First-principles data

| formula | space group | case | method | remark | result |
|---|---|---|---|---|---|
| cubic MgZnCo4S8 | No. 216 | Cu_i (q = 0), 28-atom cell, from the pure elements | PBEsol | - | defect formation energy 1.51 eV |
| Sn6TeSe2S3 | C2/m | - | r2SCAN+rVV10 | - | density of states at the Fermi energy including spin-orbit interaction 0.03 per eV per atom |
| InSb (100)/cubic GeTe (100) interface | - | - | r2SCAN+rVV10 | - | work per unit area to separate the interface into two free surfaces 0.475 J m-2; d_min (film–substrate) 2.86 Å; interface dipole barrier 0.0162 eV |
| 4H-Ag | P63/mmc | +2% uniaxial strain along [11-20] | r2SCAN | - | electronic DOS in a window of about ±0.2 eV centered on the Fermi energy 0.264 states/eV per atom; ⟨v_F⟩ 14.36 10⁵ m/s; energy relative to the unstrained structure 0.725 meV per atom; uniaxial normal stress (compression negative) 1.173 GPa |
| orthorhombic Ba3Al2F12 | No. 58 | Va_F, site 4g at 0.04 0.86 0, in the growth that favours it most | r2SCAN with HSE06 band edges | - | defect formation energy at mid-gap -1.19 eV |
| Ba4Sn11RuO16 | P1 | - | r2SCAN | - | max. atomic moment 1.19 μB; J_s 0.00 T; energy gain of the FM state over the most stable alternative spin configuration -4 meV per magnetic atom |
| rhombohedral Tb(HCO2)3 | No. 160 | - | r2SCAN | signs depend on the cell's orientation | SHG tensor component d22 2.12 pm/V; SHG tensor component d33 -0.57 pm/V; SHG tensor component d31 -0.18 pm/V |
| orthorhombic YSn2TaN4 | No. 61 | - | r2SCAN+rVV10 | - | atomic volume 15.8 Å³/atom |
| tetragonal Ag5AuF8 | No. 82 | - | r2SCAN | - | electron–LO-phonon coupling constant α_e 5.73; α_h 5.81; mean energy of the longitudinal polar phonons 26 meV |
| tetragonal Mg5Cu3 | No. 123 | - | r2SCAN | - | atomic volume 16.9 Å³/atom |
| orthorhombic ScNiSi2 | No. 71 | - | r2SCAN | - | shortest Ni–Si distance 2.23 Å; shortest Sc–Si distance 2.73 Å; shortest Sc–Ni distance 2.92 Å |
| rhombohedral BaPdAu2 | No. 166 | - | HSE06 | - | ΔH_f -0.56 eV per atom |
| YFeO4 | I41/amd | at 600 K | r2SCAN+U | - | upper cut-off frequency enclosing 50% of the integrated spectral thermal conductivity κ(ω) for 100 nm grains 86 cm^-1; upper cut-off frequency enclosing 90% of the integrated spectral thermal conductivity κ(ω) for 100 nm grains 225 cm^-1 |
| cubic NiSbAs | No. 198 | - | r2SCAN+rVV10 | - | net magnetic moment μ 0.00 μ_B/atom |
| hexagonal BaZnIn | No. 187 | - | r2SCAN | - | mean Bader atomic volume of barium 29.5 Å³; mean Bader atomic volume of zinc 27.7 Å³; mean Bader atomic volume of indium 36.6 Å³ |
| zinc-blende CdS | No. 216 | n-type carriers | HSE06 + spin-orbit coupling | - | thermoelectric power at 600 K and a carrier density of 1e+18 cm⁻³ -359 uV/K; thermoelectric power at 600 K and a carrier density of 1e+19 cm⁻³ -175 uV/K; thermoelectric power at 600 K and a carrier density of 1e+20 cm⁻³ -54 uV/K |